Calculated properties

Ta4BaO6 (P4/mmm) / r2SCAN / formation energy relative to the convex hull 18 meV per atom / cohesive energy (E_coh) 7.30 eV/atom / total DOS at the Fermi energy 0.17 per eV per atom / Sommerfeld constant without mass enhancement 4.5 mJ/(mol K²) / mass density 11.1 g/cc / formation enthalpy with spin-orbit coupling -2.666 eV/atom
Ag3Pd4 (I4/mmm), in the Au4Ag3 lattice / PBEsol+DMFT / electronic specific heat coefficient Cel/T 9.863 mJ/(mol K²)